First-principles data

* NbVO$_5$ [P2$_1$/m, #11]: vdW-DF harmonic average of the effective mass of holes over crystal directions 2.188 m_0
* WMo$_2$S$_5$Te [Cm, #8], two-dimensional (2D) nanosheet, 1-layer-thick film: r2SCAN+D3(BJ) (remark: doubtful) harmonic average of the effective mass of holes over crystal directions 3.148 m_0
* BaMgPH [P3m1, #156]: DFT-LDA harmonic average of the effective mass of holes over crystal directions 0.556 m_0
* double perovskite MgLa$_2$GeO$_6$: HSE (remark: doubtful) harmonic average of the effective mass of holes over crystal directions 1.571 m_0
* CsK$_2$InCl$_6$ [R3, #146]: SG4 (remark: doubtful) harmonic average of the effective mass of holes over crystal directions 5.423 m_0
* C$_{18}$H$_8$B$_2$N$_4$O$_4$ [P$\bar{1}$, #2], at p = 2 GPa: r2SCAN+rVV10 (remark: doubtful) harmonic average of the effective mass of holes over crystal directions 0.912 m_0
* RbLi5O6 [Imm2]: vdW-DF2 harmonic average of the effective mass of holes over crystal directions 3.218 m_0
* Ge2N2O [Imm2], +1% biaxial strain in the (100) plane: PBEsol+D3(BJ) harmonic average of the effective mass of holes over crystal directions 1.329 m_0
* RnF3 [P21/c]: r2SCAN+D3(BJ) (remark: doubtful) harmonic average of the effective mass of holes over crystal directions 3.463 m_0
* BiSbIn$_2$S$_6$ [Pm, #6]: MGGAC (remark: doubtful) harmonic average of the effective mass of holes over crystal directions 0.968 m_0
* ordered W$_{0.5}$Mo$_{0.5}$Se$_{0.25}$Te$_{1.75}$ [P3m1, #156], +1% uniaxial deformation along [1$\bar{1}$00]: r2SCAN+rVV10 harmonic average of the effective mass of holes over crystal directions 1.387 m_0, strain energy 0.975 meV per atom, σ$_{uniaxial}$ (tensile > 0) 1.283 GPa
* ordered NaIn$_{0.5}$Ga$_{0.5}$Te$_2$ [I$\bar{4}$, #82]: WC harmonic average of the effective mass of holes over crystal directions 0.391 m_0
* ordered ZnAl$_{1.5}$Ga$_{0.5}$Te$_4$ [C2, #5]: GGA-PBEsol harmonic average of the effective mass of holes over crystal directions 0.265 m_0
* ordered Mg$_{0.25}$Hg$_{0.25}$Zn$_{0.5}$Te$_{0.25}$Se$_{0.75}$ [Cm, #8], under biaxial strain of -3% in the (001) plane: GGA-PBEsol harmonic average of the effective mass of holes over crystal directions 0.193 m_0, strain energy 8.818 meV per atom, average of the two in-plane principal stresses (tension taken as positive) -1.801 GPa
* Ba$_2$CN$_2$Br$_2$ [C2/m, #12]: r²SCAN (remark: doubtful) harmonic average of the effective mass of holes over crystal directions 2.539 m_0
* NiPtO$_4$ [P$\bar{3}$m1, #164], -1% uniaxial deformation along [0001]: r2SCAN+rVV10 harmonic average of the effective mass of holes over crystal directions 2.473 m_0, strain energy 0.152 meV per atom, σ$_{uniaxial}$ (tensile > 0) -0.454 GPa
* BeScAlSe$_4$ [I$\bar{4}$, #82]: DFT-LDA (remark: doubtful) harmonic average of the effective mass of holes over crystal directions 2.581 m_0
* Zn$_2$SiF$_8$ [C2/m, #12]: r²SCAN (remark: doubtful) harmonic average of the effective mass of holes over crystal directions 2.541 m_0
* Sc2SSeTe [Pm]: r2SCAN+D3(BJ) harmonic average of the effective mass of holes over crystal directions 0.394 m_0
* CsIF$_6$ [R$\bar{3}$, #148]: DFT-LDA (remark: doubtful) harmonic average of the effective mass of holes over crystal directions 3.980 m_0
* Pb$_3$CdSnTe$_5$ [R3m, #160]: optB86b-vdW (remark: doubtful: the gap is so narrow that the bands may be inverted) harmonic average of the effective mass of holes over crystal directions 0.176 m_0
* MgBeSi2P4 [I-4]: GLLB-SC harmonic average of the effective mass of holes over crystal directions 0.407 m_0
* C$_7$H$_7$ClO$_4$ [P$\bar{1}$, #2]: mBJ (remark: doubtful) harmonic average of the effective mass of holes over crystal directions 4.707 m_0
* wolframite-type InVO$_4$, biaxially strained by +2.4% in the (001) plane, cell otherwise fixed: HLE17 harmonic average of the effective mass of holes over crystal directions 1.588 m_0
* SrSn$_3$Ti$_4$O$_{12}$ [Amm2, #38], -1.5% uniaxial deformation along [010]: r²SCAN (remark: doubtful) harmonic average of the effective mass of holes over crystal directions 0.893 m_0
* ordered LiIn$_{0.5}$Ga$_{0.5}$Se$_2$ [I$\bar{4}$2m, #121]: GGA-PBEsol harmonic average of the effective mass of holes over crystal directions 0.316 m_0, shear modulus (VRH average) 12.08 GPa, polycrystalline Young's modulus (Hill) 29.60 GPa, ν (Hill average) 0.225, longitudinal sound velocity v$_l$ (polycrystalline) 2.725 km/s
* Ni2BrCl3 [P1], P1 order with 36% unlike pairs: r²SCAN (remark: doubtful: the gap is so narrow that the bands may be inverted) harmonic average of the effective mass of holes over crystal directions 3.300 m_0
* Be$_3$Zn$_4$S$_5$Se$_2$ [R3m, #160], [1$\bar{1}$00]–[0001] shear strain: +4.5%: GGA-PBEsol harmonic average of the effective mass of holes over crystal directions 0.532 m_0, strain energy 3.941 meV per atom, tangential stress 1.565 GPa
* ordered Ag$_2$Sn$_{0.5}$Si$_{0.5}$STe$_2$ [Cm, #8]: r2SCAN+D3(BJ) harmonic average of the effective mass of holes over crystal directions 0.796 m_0, median optical transition energy 3.490 eV
* SnTaNbO$_6$ [Cm, #8]: DFT-LDA (remark: doubtful) harmonic average of the effective mass of holes over crystal directions 2.587 m_0
* LaNaSeSO$_8$ [P3m1, #156], in the LaAgSeSO$_8$ lattice: r²SCAN (remark: doubtful) harmonic average of the effective mass of holes over crystal directions 2.565 m_0
* RbHSO3 [P-1]: GGA-PBEsol (remark: doubtful) harmonic average of the effective mass of holes over crystal directions 4.490 m_0